Ti<sub>4</sub>CrMn<sub>5</sub> (P4/mmm)
functional: r2SCAN
real part of the relative permittivity at 633 nm: 2.0
imaginary permittivity ε″ at 633 nm: 15

Ni<sub>2</sub>Pt<sub>6</sub>Al (C2/m)
functional: r2SCAN
ΔE<sub>f</sub>: -0.37 eV atom⁻¹

Y<sub>3</sub>SBr<sub>7</sub> (P3m1)
functional: r2SCAN+rVV10 shifted to the HSE06 gap
real part of the refractive index at 589 nm with the electric field perpendicular to c: 2.01
real part of the refractive index for E ∥ c at 589 nm: 1.94

Ti<sub>8</sub>FeZn<sub>3</sub> (P4/mmm)
functional: r2SCAN
remark: metallic, and in good metals electrons carry most of the heat
K/G: 2.08
compressional wave velocity: 6.16 km s⁻¹
S-wave velocity V<sub>S</sub>: 3.34 km s⁻¹
average speed of sound: 3.72 km s⁻¹
θ<sub>Debye</sub>: 444 K
minimum lattice contribution to the thermal conductivity: 1.1 W m-1 K-1

NiAs-type ScTe (P63/mmc), -1% biaxial strain in the (11-20) plane
functional: r2SCAN
lowest optical phonon frequency at Γ (imaginary shown as negative): 121.3 cm⁻¹

C<sub>12</sub>H<sub>10</sub>Li<sub>2</sub>N<sub>4</sub>O<sub>10</sub> (P2<sub>1</sub>/m)
functional: r2SCAN+rVV10
mean atoms-in-molecules (AIM) basin volume for Li: 3.2 Å³
mean atoms-in-molecules (AIM) basin volume for C: 6.9 Å³
mean atoms-in-molecules (AIM) basin volume for O: 16.6 Å³
mean atoms-in-molecules (AIM) basin volume for N: 14.1 Å³
mean atoms-in-molecules (AIM) basin volume for H: 2.9 Å³

wurtzite gallium mononitride, Sn-Cd pair (Sn<sub>Ga</sub>–Cd<sub>Ga</sub>)
functional: HSE06
net spin magnetic moment m<sub>s</sub> at defect charge +1: 1 Bohr magnetons
net spin magnetic moment m<sub>s</sub> at defect charge 0: 0 Bohr magnetons

KTl2Cu2Br7 (I4/mmm)
functional: r2SCAN+rVV10
distance between the nearest copper and bromine atoms: 2.51 angstrom
distance between the nearest thallium and bromine atoms: 3.23 angstrom
distance between the nearest potassium and bromine atoms: 3.52 angstrom

InAl<sub>3</sub>PAs<sub>3</sub> (Pmm2), at p = 8 GPa
functional: PBEsol
remark: doubtful
direction-averaged optical dielectric constant: 9.624
zero-frequency electronic refractive index (directional average): 3.102

tritantalum pentanitride (Cmcm)
functional: GLLB-SC
calculated energy gap: 2.63 eV

Rb3UNp2S6 (C2/m)
functional: HSE06
calculated minimum vertical gap between the valence and conduction bands: 0.78 eV

LaYCrN<sub>4</sub> (P2<sub>1</sub>/m)
functional: r2SCAN + SOC
intrinsic σ/τ along the most conductive axis at 900 K: 0.00073 ×10¹⁸ per Ω m s
undoped conductivity-to-relaxation-time ratio in the second most conductive principal direction at 900 K: 0.00026 ×10¹⁸ per Ω m s
electrical conductivity divided by relaxation time (undoped, third-best conducting axis, 900 K): 0.00015 ×10¹⁸ per Ω m s